First-principles data

Q: What does r2SCAN + SOC give for electron carriers in BaCu2GeSeS3 (P1) (remark: The undoped crystal's own electrons and holes change the coefficient by 10 μV/K or more up to 10¹⁸ per cm³ at 900 K, and the second set's often at heavier doping and lower temperature too. Those values hang on the gap, and on giving electrons and holes the same relaxation time. r2SCAN usually makes a gap too narrow. HSE06 gives these bands a gap of 1.60 eV)?
A: The thermopower at 900 K for a doping level of 1e+18 cm⁻³ is -445 uV/K, the thermopower at 900 K for a doping level of 1e+19 cm⁻³ is -343 uV/K, the thermopower at 900 K for a doping level of 1e+20 cm⁻³ is -163 uV/K and the thermopower at 900 K for a doping level of 1e+21 cm⁻³ is -67 uV/K.

Q: What does r2SCAN + SOC give for electron carriers in TlAgS (Pnma) (remark: The undoped crystal's own electrons and holes change the coefficient by 10 μV/K or more up to 10¹⁸ per cm³ at 600 K and up to 10¹⁹ at 900 K, and the second set's often at heavier doping and lower temperature too. Those values hang on the gap, and on giving electrons and holes the same relaxation time. r2SCAN usually makes a gap too narrow. HSE06 gives these bands a gap of 0.98 eV)?
A: The thermopower at 900 K for a doping level of 1e+18 cm⁻³ is -158 uV/K, the thermopower at 900 K for a doping level of 1e+19 cm⁻³ is -309 uV/K, the thermopower at 900 K for a doping level of 1e+20 cm⁻³ is -166 uV/K and the thermopower at 900 K for a doping level of 1e+21 cm⁻³ is -97 uV/K.

Task: estimate the HSE06 + SOC result for holes in GeO (Pca21).
Answer: thermopower at 900 K for a doping level of 1e+18 cm⁻³ 633 uV/K, thermopower at 900 K for a doping level of 1e+19 cm⁻³ 435 uV/K, thermopower at 900 K for a doping level of 1e+20 cm⁻³ 240 uV/K and thermopower at 900 K for a doping level of 1e+21 cm⁻³ 81 uV/K

Task: estimate the HSE06 + SOC result for electron carriers in InTaO4 (C2/m).
Answer: thermopower at 900 K for a doping level of 1e+18 cm⁻³ -603 uV/K, thermopower at 900 K for a doping level of 1e+19 cm⁻³ -406 uV/K, thermopower at 900 K for a doping level of 1e+20 cm⁻³ -218 uV/K and thermopower at 900 K for a doping level of 1e+21 cm⁻³ -86 uV/K

Q: What does HSE06 + SOC give for electron carriers in PtAsP (P2_13)?
A: The thermopower at 900 K for a doping level of 1e+18 cm⁻³ is -612 uV/K, the thermopower at 900 K for a doping level of 1e+19 cm⁻³ is -443 uV/K, the thermopower at 900 K for a doping level of 1e+20 cm⁻³ is -266 uV/K and the thermopower at 900 K for a doping level of 1e+21 cm⁻³ is -149 uV/K.

Task: estimate the r2SCAN + SOC result for p-type transport in BaTeO4 (P2_1/c).
Answer: thermopower at 900 K for a doping level of 1e+18 cm⁻³ 812 uV/K, thermopower at 900 K for a doping level of 1e+19 cm⁻³ 614 uV/K, thermopower at 900 K for a doping level of 1e+20 cm⁻³ 416 uV/K and thermopower at 900 K for a doping level of 1e+21 cm⁻³ 221 uV/K

Task: estimate the r2SCAN + SOC result for electron carriers in SrIn2N2 (P6_3/mmc) (remark: The undoped crystal's own electrons and holes change the coefficient by 10 μV/K or more up to 10¹⁸ per cm³ at 900 K, and the second set's often at heavier doping and lower temperature too. Those values hang on the gap, and on giving electrons and holes the same relaxation time. r2SCAN usually makes a gap too narrow. HSE06 gives these bands a gap of 1.12 eV).
Answer: thermopower at 900 K for a doping level of 1e+18 cm⁻³ -301 uV/K and thermopower at 900 K for a doping level of 1e+19 cm⁻³ -189 uV/K

Task: estimate the r2SCAN + SOC result for electron carriers in ZnAl4O7 (C2/c).
Answer: thermopower at 900 K for a doping level of 1e+18 cm⁻³ -524 uV/K, thermopower at 900 K for a doping level of 1e+19 cm⁻³ -328 uV/K and thermopower at 900 K for a doping level of 1e+20 cm⁻³ -148 uV/K

Task: estimate the HSE06 + SOC result for electron carriers in Lu2O2(O2) (C2/m).
Answer: thermopower at 900 K for a doping level of 1e+18 cm⁻³ -831 uV/K, thermopower at 900 K for a doping level of 1e+19 cm⁻³ -632 uV/K, thermopower at 900 K for a doping level of 1e+20 cm⁻³ -434 uV/K and thermopower at 900 K for a doping level of 1e+21 cm⁻³ -236 uV/K

Q: What does r2SCAN + SOC give for p-type transport in ScP3O9 (Cc) (remark: The holes are so heavy that they may hop rather than move in bands, which the calculation assumes)?
A: The thermopower at 900 K for a doping level of 1e+18 cm⁻³ is 798 uV/K, the thermopower at 900 K for a doping level of 1e+19 cm⁻³ is 599 uV/K, the thermopower at 900 K for a doping level of 1e+20 cm⁻³ is 400 uV/K and the thermopower at 900 K for a doping level of 1e+21 cm⁻³ is 200 uV/K.

Task: estimate the r2SCAN + SOC result for electron carriers in ZrMoO5 (C2/c).
Answer: thermopower at 900 K for a doping level of 1e+18 cm⁻³ -712 uV/K, thermopower at 900 K for a doping level of 1e+19 cm⁻³ -513 uV/K, thermopower at 900 K for a doping level of 1e+20 cm⁻³ -318 uV/K and thermopower at 900 K for a doping level of 1e+21 cm⁻³ -140 uV/K

Q: What does HSE06 + SOC give for holes in YSbSe3 (P21/m)?
A: The thermopower at 900 K for a doping level of 1e+18 cm⁻³ is 611 uV/K, the thermopower at 900 K for a doping level of 1e+19 cm⁻³ is 416 uV/K, the thermopower at 900 K for a doping level of 1e+20 cm⁻³ is 226 uV/K and the thermopower at 900 K for a doping level of 1e+21 cm⁻³ is 78 uV/K.

Q: What does r2SCAN + SOC give for electron carriers in BaSe2 (C2/c) (remark: The undoped crystal's own electrons and holes change the coefficient by 10 μV/K or more up to 10¹⁸ per cm³ at 900 K, and the second set's often at heavier doping and lower temperature too. Those values hang on the gap, and on giving electrons and holes the same relaxation time. r2SCAN usually makes a gap too narrow. HSE06 gives these bands a gap of 1.58 eV)?
A: The thermopower at 900 K for a doping level of 1e+18 cm⁻³ is -628 uV/K, the thermopower at 900 K for a doping level of 1e+19 cm⁻³ is -536 uV/K, the thermopower at 900 K for a doping level of 1e+20 cm⁻³ is -340 uV/K and the thermopower at 900 K for a doping level of 1e+21 cm⁻³ is -136 uV/K.

Q: What does HSE06 + SOC give for electron carriers in Ag2SnTe2Se (Cmc2_1)?
A: The thermopower at 900 K for a doping level of 1e+18 cm⁻³ is -194 uV/K, the thermopower at 900 K for a doping level of 1e+19 cm⁻³ is -184 uV/K and the thermopower at 900 K for a doping level of 1e+20 cm⁻³ is -116 uV/K.

Q: What does r2SCAN + SOC give for electron carriers in SrP2 (P2_1/c) (remark: The undoped crystal's own electrons and holes change the coefficient by 10 μV/K or more up to 10¹⁸ per cm³ at 900 K, and the second set's often at heavier doping and lower temperature too. Those values hang on the gap, and on giving electrons and holes the same relaxation time. r2SCAN usually makes a gap too narrow. HSE06 gives these bands a gap of 1.44 eV)?
A: The thermopower at 900 K for a doping level of 1e+18 cm⁻³ is -588 uV/K, the thermopower at 900 K for a doping level of 1e+19 cm⁻³ is -440 uV/K, the thermopower at 900 K for a doping level of 1e+20 cm⁻³ is -257 uV/K and the thermopower at 900 K for a doping level of 1e+21 cm⁻³ is -122 uV/K.

Task: estimate the r2SCAN + SOC result for electron carriers in half-Heusler LuNiBi (F-43m) (remark: The undoped crystal's own electrons and holes change the coefficient by 10 μV/K or more up to 10¹⁹ per cm³ at 300 K, up to 10²⁰ at 600 K and up to 10²⁰ at 900 K, and the second set's often at heavier doping and lower temperature too. Those values hang on the gap, and on giving electrons and holes the same relaxation time. HSE06 gives these bands a gap of 0.09 eV).
Answer: thermopower at 900 K for a doping level of 1e+18 cm⁻³ -20 uV/K, thermopower at 900 K for a doping level of 1e+19 cm⁻³ -36 uV/K, thermopower at 900 K for a doping level of 1e+20 cm⁻³ -161 uV/K and thermopower at 900 K for a doping level of 1e+21 cm⁻³ -140 uV/K